Q: What does PET-OMAD-S (machine-learned potential) give for CuAlTe2 (I-42d)?
A: The cell volume V is 431.6 Å³ and the number of formula units Z is 4.

Q: What does optB88-vdW give for CdHgSSe (R3m)?
A: The cell volume V (hexagonal axes) is 339.5 Å³, the number of formula units Z is 3 and the volume per atom is 28.29 Å³.

Task: estimate the r²SCAN+SOC result for B₄Ge (R3̄m).
Answer: cell volume V (hexagonal axes, 45 atoms) 436.5 Å³

Task: estimate the PET-OMAD-S (machine-learned potential) result for Ag₂GaBS₄ (C2).
Answer: cell volume V 292.1 Å³, number of formula units Z 2 and volume per atom 18.26 Å³